r²SCAN+rVV10 run on Cs5Pb3F15 (space group P63mc, No. 186) finished: total magnetic moment per formula unit = 0.00 μB